Computed values

Formula	Symmetry	Functional	Result
orthorhombic RhCoFe2P2	Pmc2_1	r2SCAN meta-GGA	field gradient Vzz (Co) 1.14 ×10²¹ V/m²; field gradient's asymmetry (Co) 0.74; quadrupole coupling size (Co) 11.6 MHz; highest NQR line (Co) 2.33 MHz; field gradient Vzz (Rh) -1.77 ×10²¹ V/m²; field gradient's asymmetry (Rh) 0.50
tetragonal ZrMg3Sc12	P4/mmm	r2SCAN meta-GGA	field gradient Vzz (Zr) 1.98 ×10²¹ V/m²; field gradient's asymmetry (Zr) 0.00; quadrupole coupling size (Zr) 8.44 MHz; highest NQR line (Zr) 2.53 MHz